First-principles data

Task: estimate the r2SCAN result for Ba6 O8 Th1 (Fm-3m, #225).
Answer: cell volume (Z = 4) 1327 Å³